DFT results

Task: estimate the PBE+D3(BJ) result for hexagonal Ga6N5P [P-6m2].
Answer: cell volume V (12 atoms) 201.7 Å³ and volume per atom 16.81 Å³

Task: estimate the LDA result for CaAgAs [I41md].
Answer: unit cell volume 262.6 Å³ and number of atoms in the cell 12

Q: What does PBE give for monoclinic ZnPb4S4Se [Cm]?
A: The unit cell volume is 554.0 Å³ and the number of formula units Z is 2.

Task: estimate the SOGGA result for tetragonal Hf2SiGeO8 [I-4m2].
Answer: unit cell volume 265.3 Å³ and number of atoms in the cell 24

Task: estimate the PBEsol result for triclinic Ga6PSb2As3 [P1].
Answer: unit cell volume 288.1 Å³ and number of formula units Z 1

Task: estimate the r2SCAN result for HfAlC2 [P4/mmm].
Answer: unit cell volume (Z = 1) 45.55 Å³

Q: What does r2SCAN give for tetragonal V5B2P [I4/mcm]?
A: The volume of the unit cell is 343.7 Å³, the number of formula units Z is 4 and the volume per atom is 10.74 Å³.

Q: What does PET-OMat-S+D3(BJ) (machine-learned potential) give for trigonal HfSSe [P3m1]?
A: The unit cell volume is 68.84 Å³ and the number of formula units Z is 1.

Task: estimate the r2SCAN+rVV10 result for monoclinic Ta2SiTe2Se2 [P2_1/c].
Answer: cell volume (Z = 2) 342.3 Å³ and volume per atom 24.45 Å³

Q: What does LDA give for orthorhombic indium(II) selenide [Pnnm] (remark: doubtful: it relaxed to a cell whose proportions differ from the given one's by over 8%)?
A: The unit-cell volume (8 atoms) is 197.9 Å³ and the volume per atom is 24.74 Å³.

Q: What does r2SCAN give for tetragonal Sn2AlY2 [P4/mbm]?
A: The unit cell volume (10 atoms) is 251.6 Å³.

Task: estimate the SevenNet-0 (machine-learned potential) result for hexagonal InZr2N [P6_3/mmc].
Answer: conventional cell volume 142.0 Å³ and number of formula units Z 2

Task: estimate the HSE06+D3 result for AlS [P63/mmc].
Answer: volume of the conventional unit cell (8 atoms) 176.6 Å³ and volume per atom 22.08 Å³

Q: What does r2SCAN give for orthorhombic LuSeO3Cl [Pnma]?
A: The unit-cell volume (Z = 4) is 426.5 Å³.

Q: What does r2SCAN+rVV10 give for tetragonal Sn2Y2O5S2 [I4/mmm]?
A: The volume of the conventional unit cell is 354.4 Å³, the number of atoms in the cell is 22 and the volume per atom is 16.11 Å³.

Task: estimate the r2SCAN result for orthorhombic Ta3AgO8 [Ibam].
Answer: conventional cell volume (Z = 4) 533.3 Å³